r²SCAN+rVV10 gives Hg2ZnBr6 in C2/c a volume of the unit cell of 1115 Å³ and a number of formula units Z of 4.

r²SCAN+rVV10 gives Se1 Sn1 Te1 Zn1 in P6₃mc, hexagonal a volume of the unit cell of 237.9 Å³ and a number of atoms in the cell of 8.

PET-MAD-S 1.6 (machine-learned potential) predicts that BaAl2HfO6 in P4/mmm has a volume of the unit cell of 104.0 Å³ and a number of atoms in the cell of 10.

r2SCAN meta-GGA gives Bi1 La1 Sr1 in I4/mmm, tetragonal a volume of the unit cell of 441.2 Å³, a number of formula units Z of 4 and a volume per atom of 36.77 Å³.

r²SCAN+rVV10 predicts that Ag3 Sn1 in P6₃/mmc, hexagonal has a volume of the unit cell (8 atoms) of 147.8 Å³.

PET-MAD-S 1.6 (machine-learned potential) gives F3 H1 Li4 in Pm3̄m, cubic a volume of the unit cell (8 atoms) of 63.84 Å³.

PW91 predicts that rutile TiO₂ in P4₂/mnm, tetragonal has a volume of the unit cell (Z = 2) of 63.88 Å³.

GGA-PBEsol predicts that Ni1 Ru2 in Cmcm, orthorhombic has a volume of the unit cell (Z = 4) of 149.3 Å³.